Computed values

stannite-type InZn2CuSe4 (at a temperature of 300 K) was studied in r2SCAN meta-GGA, where its phonon frequency at which cumulative κ_lat reaches 50% of the total equals 34 cm⁻¹ and its phonon frequency at which cumulative κ_lat reaches 90% of the total equals 80 cm⁻¹.

orthorhombic CsBe4B3O9 in Pnma (at a temperature of 600 K) was studied in r2SCAN meta-GGA, where its phonon frequency at which cumulative κ_lat reaches 50% of the total equals 119 cm⁻¹ and its phonon frequency at which cumulative κ_lat reaches 90% of the total equals 532 cm⁻¹.

rhombohedral neodymium oxyfluoride in R-3m (at a temperature of 600 K) was studied in r2SCAN meta-GGA, where its phonon frequency at which cumulative κ_lat reaches 50% of the total equals 69 cm⁻¹ and its phonon frequency at which cumulative κ_lat reaches 90% of the total equals 182 cm⁻¹.

Tl2Sc2TeS6 in C2/m (at 300 K) was studied in r2SCAN+rVV10, where its phonon frequency at which cumulative κ_lat reaches 50% of the total equals 60 cm⁻¹ and its phonon frequency at which cumulative κ_lat reaches 90% of the total equals 256 cm⁻¹.

Within r2SCAN meta-GGA, trigonal BeZnSe2 in P3m1 (at a temperature of 300 K) is found to have a phonon frequency at which cumulative κ_lat reaches 50% of the total of 57 cm⁻¹ and a phonon frequency at which cumulative κ_lat reaches 90% of the total of 128 cm⁻¹.

Within r2SCAN meta-GGA, WFeSi in F-43m (at 600 K) is found to have a phonon frequency at which cumulative κ_lat reaches 50% of the total of 88 cm⁻¹ and a phonon frequency at which cumulative κ_lat reaches 90% of the total of 191 cm⁻¹.